Simulation summary

Compound & Space group & Functional & Result \\
\hline
trigonal AgBr6NaPt & P-31c, #163 & r²SCAN+rVV10 & unit cell volume (Z = 2) 480.8 Å³; volume per atom 26.71 Å³ \\
orthorhombic CaNb2O6 & Pbcn, #60 & r²SCAN & unit cell volume 452.5 Å³; number of atoms in the cell 36 \\
monoclinic CdGeO4SnZn & Pm, #6 & GGA-PBEsol & unit cell volume 112.6 Å³; number of atoms in the cell 8 \\
Si7C9 & Pmm2 & r²SCAN+rVV10 & unit cell volume (16 atoms) 212.3 Å³ \\
hexagonal NW & P63mc, #186 & vdW-DF & unit cell volume (Z = 2) 48.93 Å³ \\
orthorhombic Co2GeLaScSi & Imm2, #44 & r²SCAN & unit cell volume 442.2 Å³; number of formula units Z 4; volume per atom 18.42 Å³ \\
La2Ni2GaAs & P-6m2 & GGA-PBEsol & unit cell volume (6 atoms) 122.3 Å³; volume per atom 20.39 Å³ \\
rhombohedral KLaSn3Te5 & R3m, #160 & HSE06+D3 & unit cell volume (hexagonal axes) 992.7 Å³; number of formula units Z 3 \\
Hg2MgZn3Se6 & P1 & RPBE & unit cell volume 335.7 Å³; number of formula units Z 1 \\
stannite-type Cu2S4SiZn & - & r²SCAN & unit cell volume 286.2 Å³; number of atoms in the cell 16; volume per atom 17.89 Å³ \\
monoclinic AuHgRbSe2 & P2/c, #13 & r²SCAN+rVV10 & unit cell volume 298.9 Å³; number of formula units Z 2 \\
monoclinic PtSi2Y2 & C2/m, #12 & r²SCAN & unit cell volume (20 atoms) 399.6 Å³ \\
monoclinic C2Cl10KLa5 & P21/c, #14 & r²SCAN+rVV10 & unit cell volume 1898 Å³; number of atoms in the cell 72 \\
tetragonal AgInS4Zn2 & I-42m, #121 & PBEsol+D3(BJ) & unit cell volume 339.2 Å³; number of formula units Z 2 \\
Nowotny–Juza LiNZn & - & r²SCAN+rVV10 & unit cell volume 114.1 Å³; number of formula units Z 4 \\
trigonal S3SeW2 & P3m1, #156 & GFN1-xTB (tight binding) & unit cell volume 104.6 Å³; number of atoms in the cell 6 \\